DFT results

Within r²SCAN, VRu2Be (P4/mmm) is found to have a real permittivity ε′ at 633 nm of 15 and an imaginary permittivity ε″ at 633 nm of 36.

Au substituting for Pd (site 1 of 4) in Hf2Pd9Sn (P4/mmm) (1 in 18) was studied in HSE06 (remark: doubtful: it includes the strain energy of another functional's geometry), where its substitution energy E_sub equals 1.01 eV.

chalcopyrite copper aluminum disulfide (at 600 K) was studied in r²SCAN, where its wavenumber below which vibrational modes carry 50% of the heat current equals 33 cm⁻¹ and its wavenumber below which vibrational modes carry 90% of the heat current equals 70 cm⁻¹.

Antisite Al on the Si sublattice in dehydroxylated pyrophyllite (Al2Si4O11) (site 2i at 0.41 0.14 0.3) was studied in DD-RSH-CAM (remark: further charges may be stable), where its E(0/-) - E_VBM equals 3.17 eV and its E_CBM - E(0/-) equals 5.96 eV.

TaCu2Zn3 (P4/mmm) was studied in r²SCAN, where its density of states at the Fermi level equals 0.33 per eV per atom.

Within r²SCAN, Pd8Ga2Sb (C2/m) is found to have a CIE L* of 79, a CIE a* of 0.00, a CIELAB b* of 6 and a chroma (C*_ab) of 6.

CsRbMoO4 (P21/m) was studied in r²SCAN, where its m*_DOS (electrons) equals 9.1 m_e, its effective conduction band density of states (300 K) equals 6.9e+20 cm⁻³, its CB1–CB2 separation equals 0.00 eV, its hole effective mass m_p* equals 8.6 m_e, its m_h* (DOS) equals 8.8 m_e and its effective valence band density of states (300 K) equals 6.5e+20 cm⁻³.

LiV2O2F2 (I41md) was studied in r2SCAN+U, where its shear modulus μ equals 37 GPa and its Young's modulus equals 97 GPa.

ZrRu2Sn (Fm-3m) (+0.5% biaxial strain in the (001) plane) was studied in PBEsol, where its lowest optical phonon frequency at Γ (imaginary shown as negative) equals 184.5 cm⁻¹.

BaScLiSSe2 (Cmcm) (+2% biaxial strain in the (100) plane, other dimensions held) was studied in evGW0@r2SCAN, where its calculated lowest direct band-gap energy E_dir equals 3.236 eV.

LaMo2Si2C (P4/mmm) (+2.4% uniaxial strain along [110]) was studied in r²SCAN, where its lowest optical phonon frequency at Γ (imaginary shown as negative) equals 114.3 cm⁻¹.

Within r2SCAN0, Tm10Zr4O23 (Amm2) is found to have a ΔH_f of -3.94 eV/atom.

the (110) Hf3TaNi2 surface (Fmm2) (8.8 Å film) was studied in PBEsol, where its surface energy σ equals 2.34 J/m^2.

Within r²SCAN, La3Sc (I4/mmm) is found to have a maximum ρλ over the transport axes of 17.1 ×10⁻¹⁶ Ω m².

Within r²SCAN, CuNi3Sn2S8 (Imm2) is found to have a magnitude of m_s(Ni) with SOC of 1.13 μB and a total spin moment (SOC included) of 1.00 μB per formula unit.

Within PBEsol+DMFT, NbMo3Se7Te (P3m1) is found to have a largest persistent d-electron local moment in the paramagnet of 0.235 μB, a maximum equal-time d-shell moment of 1.770 μB and a m*/m_band of 1.140.

Dy2VO5 (P21/c) was studied in r2SCAN+U shifted to the HSE06 gap, where its refractive index n (λ → ∞) equals 1.97, its high-frequency dielectric constant ε_∞ equals 3.89, its n at 589 nm equals 2.01, its optical birefringence (λ → ∞) equals 0.133, its birefringence Δn at 589 nm equals 0.142 and its Abbe coefficient equals 31.

Within r2SCAN+rVV10, ordered InAs0.5P0.5 (I-42d) (at 600 K) is found to have a lattice thermal conductivity along the a axis of 13 W/m-K, a lattice thermal conductivity along the b axis of 13 W/m-K and a κ_ph ∥ c of 12 W/m-K.

cadmium dolomite (Cd0.5Mg0.5CO3) was studied in r²SCAN, where its conduction-band effective mass equals 0.89 m_e.

Within HSE06 with spin–orbit coupling, mobile holes (h⁺) in brannerite-type zinc metavanadate is found to have a Seebeck coefficient at 900 K and a carrier concentration of 1e+18 cm⁻³ of 763 uV/K, a Seebeck coefficient at 900 K and a carrier concentration of 1e+19 cm⁻³ of 565 uV/K, a Seebeck coefficient at 900 K and a carrier concentration of 1e+20 cm⁻³ of 368 uV/K and a Seebeck coefficient at 900 K and a carrier concentration of 1e+21 cm⁻³ of 178 uV/K.

Within r²SCAN, LiCuPu2O8 (Cmmm) is found to have a cell volume per atom of 11.9 Å³/atom.

Na2NiAlF7 (Imma) was studied in r2SCAN+U (remark: without LO-TO splitting), where its maximum zone-center phonon frequency (no LO-TO splitting) equals 644 cm⁻¹.

1L-WTe2/1L-MoxW1−xS2 (x = 0.5) was studied in r2SCAN+rVV10 with HSE06 band edges (remark: this method failed a lab check: barrier for holes), where its valence band offset of Mo0.5W0.5S2 with respect to WTe2 equals -1.28 eV.

Within r2SCAN+D4, orthorhombic chromium monoboride is found to have a Cr spin magnetic moment m_s of 0.54 μB.

Within r2SCAN shifted to the HSE06 gap, Ba2NdRuO6 (Fm-3m) (remark: 4f levels left out) is found to have a refractive index n (λ → ∞) of 2.24, a high-frequency dielectric constant ε_∞ of 5.03, a n at 589 nm of 2.38, an E_onset (direct absorption, α = 1/μm) of 2.98 eV, a calculated energy difference ΔE (absorption onset minus band gap) of 0.73 eV and an E_onset (direct absorption, α = 10/μm) of 3.07 eV.

Zn6SeSTe4 (I222) (-0.8% biaxial strain in the (010) plane) was studied in r²SCAN, where its lowest optical phonon frequency at Γ (imaginary shown as negative) equals 51.25 cm⁻¹.

Ga2Sn3 (R-3c) was studied in r²SCAN, where its real permittivity ε′ at 633 nm equals -37 and its imaginary permittivity ε″ at 633 nm equals 29.

Within r2SCAN+rVV10, Ca2MgBi2 (Cmc21) is found to have an upper bound on the polar well depth of 33.8 meV atom⁻¹ and an energy difference ΔE (non-polar reference minus polar structure) of 33.8 meV atom⁻¹.

ordered In0.875Al0.125As (F-43m) was studied in r²SCAN, where its temperature derivative of the valence band maximum energy at 300 K without thermal expansion equals 0.14 meV/K, its fixed-lattice zero-point renormalisation of the valence band edge equals 19 meV and its valence band edge shift at 300 K (fixed lattice) equals 52 meV.

YNi4P3 (P4/mmm) was studied in r²SCAN, where its absorptive part of the interband relative permittivity at 3 eV equals 12 and its absorptive part of the interband relative permittivity at 5 eV equals 8.9.

Within r2SCAN+U, NiTe2O5 (Pnma) is found to have an effective mass of electrons along the crystallographic b axis of 1.1 m_e, a conduction-band effective mass along a of 1.6 m_e and an electron effective mass along c of 8.2 m_e.

SrNiZnGa (R3m) was studied in r²SCAN, where its elastic tensor component C11 equals 147 GPa, its elastic tensor component C12 equals 53.1 GPa, its elastic tensor component C13 equals 21.4 GPa, its elastic tensor component C33 equals 93.7 GPa, its elastic tensor component C44 equals 12.5 GPa and its elastic tensor component C14 equals 0.9 GPa.